compound	space group	theory	result
ordered GaSe<sub>0.5</sub>S<sub>0.5</sub>	P2/m	PBEsol	volume of the conventional unit cell (8 atoms) 168.7 Å³
yttrium oxytelluride	I4/mmm	HSE06	volume of the conventional unit cell 190.7 Å³; number of formula units Z 2
MoNi5	P-62m	PET-OMat-S (machine-learned potential)	volume of the conventional unit cell (Z = 1) 68.83 Å³
C<sub>6</sub>H<sub>11</sub>NO<sub>2</sub>	Pna2<sub>1</sub>	HSE06+D3	volume of the conventional unit cell 618.4 Å³; number of atoms in the cell 80; volume per atom 7.731 Å³
Ba1 In1 O6 Sr1 V1	F-43m	TM	volume of the conventional unit cell (Z = 4) 524.5 Å³; volume per atom 13.11 Å³
O1 Si1 Sr3	Imma	HISS	volume of the conventional unit cell (20 atoms) 506.0 Å³
YAl15As16S48	Cm	optB86b-vdW	volume of the conventional unit cell 3472 Å³; number of formula units Z 2
Ag1 Bi1 Ca1 Sr1	F-43m	vdW-DF3-opt1	volume of the conventional unit cell 461.7 Å³; number of atoms in the cell 16
Hg3Se2Br2	C2/m	HSE06	volume of the conventional unit cell (56 atoms) 1779 Å³
S2SeSn2TeZn2	Pm	r2SCAN+rVV10	volume of the conventional unit cell (8 atoms) 209.3 Å³
ordered TiGaSn<sub>0.5</sub>Ge<sub>0.5</sub>	P4mm	SevenNet-l3i5 (machine-learned potential)	volume of the conventional unit cell 107.8 Å³; number of atoms in the cell 6
Ca1 Hg1 La4 Se8	I-4	PBE	volume of the conventional unit cell 751.9 Å³; number of formula units Z 2
vanadium pentoxide	Pna2<sub>1</sub>	r²SCAN	volume of the conventional unit cell 409.1 Å³; number of formula units Z 4
Hf2Ta4Ge3C3	C2/c	r²SCAN	volume of the conventional unit cell 701.3 Å³; number of formula units Z 4; volume per atom 14.61 Å³
HgMnTe2	P-4m2	MACE-MPA-0 (machine-learned potential)	volume of the conventional unit cell 139.2 Å³; number of formula units Z 1
Hf3 In1 Rh4	C2/m	r²SCAN	volume of the conventional unit cell 273.5 Å³; number of atoms in the cell 16